DFT results

r2SCAN+rVV10 run on L-antimony(III) oxyfluoride finished: cell volume V (12 atoms) = 193.4 Å³
DFT (r2SCAN) run on NiYLa in #11 finished: volume of the unit cell = 161.5 Å³, number of formula units Z = 2
DFT-PBEsol run on RbClF₂ in #166 finished: conventional cell volume (hexagonal axes, 12 atoms) = 311.0 Å³, volume per atom = 25.92 Å³
LDA+U run on calcium perrhenate (CaRe₂O₈) in #164 (remark: doubtful: it relaxed to a cell whose proportions differ from the given one's by over 8%) finished: volume of the unit cell (Z = 1) = 155.8 Å³
DFT (r2SCAN) run on pyrite-type rhodium dioxide finished: conventional cell volume (12 atoms) = 113.5 Å³
DFT-PBEsol run on Ca3H2I4 in I4/mmm finished: conventional cell volume (Z = 2) = 678.0 Å³
DFT (r2SCAN) run on BiIn₄Ag₂SbTe₄ in #21 finished: unit cell volume (Z = 2) = 841.3 Å³, volume per atom = 35.06 Å³
DFT (r2SCAN) run on LaNiP in P63/mmc finished: volume of the conventional unit cell = 229.9 Å³, number of formula units Z = 4, volume per atom = 19.16 Å³
DFT (r2SCAN) run on Ti₂PbBaO₆ in #25 (remark: doubtful: it relaxed to a cell whose proportions differ from the given one's by over 8%) finished: unit cell volume = 129.1 Å³, number of formula units Z = 1, volume per atom = 12.91 Å³
r2SCAN+U run on FeVO₄H in #9 finished: unit cell volume (Z = 4) = 252.6 Å³
PET-OMAD-S (machine-learned potential) run on PdPtSr₂ in #225 finished: unit-cell volume = 381.8 Å³, number of atoms in the cell = 16
DFT (r2SCAN) run on NbPr₂SbO₈ in #119 finished: unit-cell volume = 389.3 Å³, number of atoms in the cell = 24